Simulation summary

Task: estimate the r2SCAN meta-GGA result for an isolated Cu solute atom in TaW$_{4}$ (R$\bar{3}$m, no. 166).
Answer: E$_{sol}$(Cu) 1.90 eV, Cu dissolution enthalpy under solute-saturated conditions 1.90 eV, V(cell with one Cu solute) − V(pristine cell) -2.4 Å³ and heat of solution at saturation minus that from the element 0.00 eV

Q: What does r2SCAN meta-GGA give for an isolated Cu solute atom in HfTiWC$_{3}$ (Imm2, no. 44)?
A: The E$_{sol}$(Cu) is 2.47 eV, the Cu dissolution enthalpy under solute-saturated conditions is 2.47 eV, the V(cell with one Cu solute) − V(pristine cell) is 8.8 Å³ and the heat of solution at saturation minus that from the element is 0.00 eV.

Task: estimate the DFT (PBEsol) result for a dilute Cu solute in Hf2TaNbC4 (R-3m).
Answer: E$_{sol}$(Cu) 2.83 eV, Cu dissolution enthalpy under solute-saturated conditions 2.83 eV, V(cell with one Cu solute) − V(pristine cell) 8.6 Å³ and heat of solution at saturation minus that from the element 0.00 eV